DFT results

| Compound | Symmetry | System | Theory | Remark | Result |
|---|---|---|---|---|---|
| Ba4SbSe2Br | I4/mmm | - | r²SCAN+rVV10 shifted to the HSE06 gap | - | zero-frequency electronic refractive index 2.45; electronic dielectric constant 6.02; RI at 589 nm 2.54; static electronic birefringence 0.032; birefringence (λ = 589 nm) 0.056; absorption threshold for vertical transitions at α = 1 μm⁻¹ 1.20 eV |
| Ag2PtBr8 | C2/m, monoclinic | - | r²SCAN+rVV10 | - | exfoliation energy per unit area 10.5 meV Å⁻²; exfoliation energy E_exf 65 meV atom⁻¹; E_exf (lower-energy stacking) 10.7 meV Å⁻² |
| V6FeGa | Amm2, orthorhombic | - | r2SCAN | - | enthalpy of formation -0.11 eV/atom |
| Zr3CuSi3As3 | P4/nmm, tetragonal | spin-orbit: if heavy | phonons alone in r²SCAN, at 300 K | - | resistivity due to phonon scattering at 300 K, calculated with the r2SCAN functional and any correction for spin-orbit interaction 22.18 μΩ cm; r2SCAN electron mean free path at 300 K, including any spin-orbit correction 12.1 nm |
| La3In5 | Cmcm, orthorhombic | neutral point defect V_La, 4c position, (x, y, z) = (0, 0.14, 0.25), lanthanum-rich environment | r2SCAN | - | E_form 2.83 eV |
| (20-3)-oriented Co3Si5 surface | C2/m, monoclinic | spin-paired calculation | r2SCAN | - | surface energy per unit area 1.62 J m-2 |
| Rb2ThF6 | P-62m | interstitial Rb, in the growth that favours it most | r²SCAN with HSE06 band edges | further charges may be stable | charge-state +1 formation energy (E_F at the VB maximum) -5.02 eV |
| (001)-oriented MnFe3B4 surface | Pm, monoclinic | top layer Fe, then B, B and Mn | r2SCAN | - | vacuum work function 3.71 eV |
| InGa3P3As | Amm2, orthorhombic | [001] axis strained uniaxially by -0.5% | HSE06 | - | lowest ω_opt(Γ) (< 0 if imaginary) 63.16 cm⁻¹ |
| Cu2AlBSe4 | I-4, tetragonal | point defect Mg_Al, growth conditions most conducive to defect formation | r²SCAN with HSE06 band edges | - | charge-state 0 formation energy (E_F at the VB maximum) 0.95 eV; charge-state -1 formation energy (E_F at the VB maximum) 1.05 eV |
| MgSnSi2O6 | - | sheet | HSE06+BSE | - | E_b^exc of the direct-exciton ground state 1.886 eV; energy of the first bright exciton 2.914 eV |
| Sr3Sc2TeO9 | P-3m1, trigonal | free holes | HSE06 with spin–orbit coupling | - | Seebeck coefficient (1e+18 cm⁻³ doping, 300 K) 583 μV K⁻¹; Seebeck coefficient (1e+19 cm⁻³ doping, 300 K) 387 μV K⁻¹; Seebeck coefficient (1e+20 cm⁻³ doping, 300 K) 211 μV K⁻¹; Seebeck coefficient (1e+21 cm⁻³ doping, 300 K) 114 μV K⁻¹ |
| bilayer with SnSe2 on top of WTe2 | - | - | r²SCAN+rVV10 with HSE06 band edges | unreliable, as it has next to no gap; this method failed a lab check: barrier for holes | E_v(WTe2) - E_v(SnSe2) 1.459 eV |
| ZrCu6Zn6 | Immm | - | r2SCAN | - | compression modulus 129 GPa |
| CsNa8B21O36 | I-4, tetragonal | point defect V_Cs | DD-RSH-CAM | further charges may be stable | acceptor ionization energy (0/1-) 3.35 eV; (0/1-) CTL below the CBM 6.30 eV |
| (001)-oriented CuCd2InS4 surface | I-42m, tetragonal | top layer half a plane of Cd, then 2 S, from the bulk band edges | HSE06 | - | surface electron affinity χ 3.92 eV |
| CaRhZn4 | Pmma, orthorhombic | - | r2SCAN | - | number of electrons in occupied 4d states per Rh atom 9.0; barycentre of the filled part of the Rh 4d band referenced to the Fermi energy -2.48 eV; number of electrons in occupied 3d states per Zn atom 10; barycentre of the filled part of the Zn 3d band referenced to the Fermi energy -7.31 eV |
| (101)-oriented ScHf4Zn5 surface | P4/mmm, tetragonal | 9.6 Å slab | PBEsol | - | vacuum work function 3.95 eV |
| ScMg2Ga3 | P4/mmm, tetragonal | - | r2SCAN | - | absorptive part of the interband relative permittivity at 0.5 eV 85; absorptive part of the interband relative permittivity at 0.75 eV 62; absorptive part of the interband relative permittivity at 1 eV 56; absorptive part of the interband relative permittivity at 1.25 eV 48; absorptive part of the interband relative permittivity at 1.5 eV 33; absorptive part of the interband relative permittivity at 2 eV 24 |
| SrAg9Zn2 | I41/amd | - | PBEsol | - | mean formation energy of a set of vacancies 0.91 eV |
| MnFePd6 | P4/mmm, tetragonal | - | r2SCAN | - | d ln M/d ln V 0.18; bulk modulus of elasticity 174 GPa |
| Sc2ZrF11 | Ibam, orthorhombic | - | r2SCAN | - | average Bader volume per Sc atom 8.1 Å³; average Bader volume per Zr atom 9.3 Å³; average Bader volume per F atom 13.8 Å³ |
| La5Si3 | I4/mcm, tetragonal | - | r2SCAN | - | La 5d PDOS at E_F (states/eV/La atom) 0.97; La 4f PDOS at E_F (states/eV/La atom) 0.092; Si 3p PDOS at E_F (states/eV/Si atom) 0.17 |
| monoclinic hafnium oxide | - | Sr_Hf–V_O center | r2SCAN | the host may rearrange around Sr_Hf–v_O(+2); a lower state of Sr_Hf–v_O(+2) may be missing; the host may rearrange around Sr_Hf(0) | E_b (positive = bound) for (Sr_Hf–V_O)[2+] from Sr_Hf[0] + V_O[2+] 1.11 eV |
| Ba2RhIr3Sb4 | P-4m2, tetragonal | - | HSE06 | - | theoretical electronic band gap 0.00 eV |
| calcium acid pyrophosphate | C2/c, monoclinic | - | r2SCAN | - | compression modulus 51 GPa |
| LaPd4In2Sn | R-3m | - | r2SCAN | - | number of electrons in occupied 5p states per Sn atom 2.5; barycentre of the filled part of the Sn 5p band referenced to the Fermi energy -4.24 eV |
| Rh6Sn5B2 | P-62m, hexagonal | - | r2SCAN | - | number of electrons in occupied 4d states per Rh atom 8.3; barycentre of the filled part of the Rh 4d band referenced to the Fermi energy -3.16 eV; number of electrons in occupied 5s states per Sn atom 1.4; barycentre of the filled part of the Sn 5s band referenced to the Fermi energy -7.83 eV; number of electrons in occupied 5p states per Sn atom 2.4; barycentre of the filled part of the Sn 5p band referenced to the Fermi energy -3.91 eV |
| Ta3CoB4 | Pmmm, orthorhombic | - | r2SCAN | - | volume per atom 10.3 Å^3/atom |
| niobium oxyphosphate | Pna2_1, orthorhombic | free holes | r²SCAN with spin–orbit coupling | - | Seebeck coefficient (1e+18 cm⁻³ doping, 300 K) 700 μV K⁻¹; Seebeck coefficient (1e+19 cm⁻³ doping, 300 K) 502 μV K⁻¹; Seebeck coefficient (1e+20 cm⁻³ doping, 300 K) 305 μV K⁻¹; Seebeck coefficient (1e+21 cm⁻³ doping, 300 K) 115 μV K⁻¹ |
| LaRhAuSi2 | I-4m2, tetragonal | - | r2SCAN | - | η_Q(Si) 0.75 |
| CaMg2F6 | C2/m | - | r2SCAN | - | Fröhlich polaron constant α of conduction electrons 4.38; polaron binding energy for electrons 253 meV; e⁻ polaron eff. mass 1.7 m0; mean polar LO phonon energy 54 meV |